1. Fe (space group Fm-3m): MEAM (force field) cell volume (4 atoms) 47.09 Å³, volume per atom 11.77 Å³
2. K₂Ce₂S₅ (space group Cmce): r2SCAN+rVV10 cell volume (36 atoms) 898.9 Å³, volume per atom 24.97 Å³
3. Ag₄In₂SbAsSe₈ (space group Cm): PET-MAD-S 1.6 (machine-learned potential) cell volume (Z = 2) 892.9 Å³
4. tricopper arsenide (space group Pmmn): DFT (r2SCAN) cell volume 102.6 Å³, number of formula units Z 2
5. NbV₂Ge (space group Ama2): HISS+SOC cell volume 230.3 Å³, number of atoms in the cell 16
6. ordered Ba₀.₅Ca₀.₅Ga₂ (space group Pmmm): MACE-MPA-0 (machine-learned potential) cell volume (6 atoms) 158.0 Å³
7. ordered Cd₀.₅Hg₀.₅Se (space group P3m1): DFT (r2SCAN) cell volume 233.8 Å³, number of atoms in the cell 8
8. Sr₂Mg₂GaSn (space group Pmc2₁): PET-OMat-S (machine-learned potential) cell volume (12 atoms) 348.3 Å³
9. rock-salt lanthanum monotelluride (space group Fm3̄m): DFT (r2SCAN) cell volume 273.9 Å³, number of atoms in the cell 8
10. Ge₅Si₂C (space group Cmm2): MACE-MPA-0 (machine-learned potential) cell volume (Z = 2) 303.9 Å³
11. ordered In₀.₅Ga₀.₅Se (space group R3m): r2SCAN+D3(BJ) cell volume (hexagonal axes) 322.7 Å³, number of atoms in the cell 12, volume per atom 26.89 Å³
12. TiMoCu (space group F-43m): LAK cell volume (Z = 4) 227.4 Å³
13. WMo₃S₅Se₃ (space group Pm): GFN1-xTB (tight binding) (remark: doubtful: it relaxed to a cell whose proportions differ from the given one's by over 8%) cell volume 219.4 Å³, number of formula units Z 1, volume per atom 18.28 Å³
14. palladium metaarsenate (space group P3̄1m): HSE06+D3 cell volume 92.52 Å³, number of atoms in the cell 9, volume per atom 10.28 Å³
15. KAlTe₂ (space group I4/mcm): PBEsol+D3(BJ) cell volume 460.9 Å³, number of formula units Z 4
16. InGaSe₃ (space group Cc): HSEsol cell volume 532.3 Å³, number of formula units Z 4